DFT results

Q: What does r²SCAN+U give for CuCoGaF6 (space group No. 163)?
A: The average atomic basin volume of copper from Bader analysis is 12.8 Å3, the average atomic basin volume of cobalt from Bader analysis is 9.4 Å3, the average atomic basin volume of gallium from Bader analysis is 6.6 Å3 and the average atomic basin volume of fluorine from Bader analysis is 13.2 Å3.

Q: What does r2SCAN give for Ni4ZnGa3 (space group P4/mmm)?
A: The average atomic basin volume of nickel from Bader analysis is 12.0 Å3, the average atomic basin volume of zinc from Bader analysis is 11.1 Å3 and the average atomic basin volume of gallium from Bader analysis is 11.8 Å3.

Q: What does r2SCAN give for Sc2RhGa3 (space group No. 194)?
A: The average atomic basin volume of scandium from Bader analysis is 12.0 Å3, the average atomic basin volume of rhodium from Bader analysis is 22.3 Å3 and the average atomic basin volume of gallium from Bader analysis is 17.8 Å3.

Q: What does r2SCAN give for Sc5ZrZn4 (space group P4/mmm)?
A: The average atomic basin volume of scandium from Bader analysis is 12.8 Å3, the average atomic basin volume of zirconium from Bader analysis is 32.2 Å3 and the average atomic basin volume of zinc from Bader analysis is 24.9 Å3.

Q: What does r²SCAN+rVV10 give for TiTeS (space group P3m1)?
A: The average atomic basin volume of titanium from Bader analysis is 9.8 Å3, the average atomic basin volume of tellurium from Bader analysis is 33.6 Å3 and the average atomic basin volume of sulfur from Bader analysis is 26.8 Å3.

Q: What does r2SCAN give for Ba3Pd4P4 (space group No. 47)?
A: The average atomic basin volume of barium from Bader analysis is 24.3 Å3, the average atomic basin volume of palladium from Bader analysis is 20.7 Å3 and the average atomic basin volume of phosphorus from Bader analysis is 20.7 Å3.

Task: estimate the r2SCAN result for CoPt2 (space group No. 164).
Answer: average atomic basin volume of cobalt from Bader analysis 10.4 Å3 and average atomic basin volume of platinum from Bader analysis 16.0 Å3

Q: What does r2SCAN give for Na2MgHfS4 (space group P2/m)?
A: The average atomic basin volume of sodium from Bader analysis is 9.0 Å3, the average atomic basin volume of magnesium from Bader analysis is 5.7 Å3, the average atomic basin volume of hafnium from Bader analysis is 12.2 Å3 and the average atomic basin volume of sulfur from Bader analysis is 30.9 Å3.

Q: What does r2SCAN give for Ag2Au6Sb (space group No. 12)?
A: The average atomic basin volume of silver from Bader analysis is 16.5 Å3, the average atomic basin volume of gold from Bader analysis is 19.3 Å3 and the average atomic basin volume of antimony from Bader analysis is 19.8 Å3.

Q: What does r2SCAN give for Ba(OH)Br (space group No. 62)?
A: The average atomic basin volume of barium from Bader analysis is 26.6 Å3, the average atomic basin volume of oxygen from Bader analysis is 17.9 Å3, the average atomic basin volume of hydrogen from Bader analysis is 3.2 Å3 and the average atomic basin volume of bromine from Bader analysis is 40.2 Å3.

Q: What does r2SCAN give for Cs3Rb3MgF8 (space group No. 166)?
A: The average atomic basin volume of cesium from Bader analysis is 34.1 Å3, the average atomic basin volume of rubidium from Bader analysis is 26.0 Å3, the average atomic basin volume of magnesium from Bader analysis is 4.8 Å3 and the average atomic basin volume of fluorine from Bader analysis is 17.1 Å3.

Task: estimate the r²SCAN+rVV10 result for Rb3Ce2PaTe6 (space group No. 12).
Answer: average atomic basin volume of rubidium from Bader analysis 30.0 Å3, average atomic basin volume of cerium from Bader analysis 23.6 Å3, average atomic basin volume of protactinium from Bader analysis 24.8 Å3 and average atomic basin volume of tellurium from Bader analysis 51.8 Å3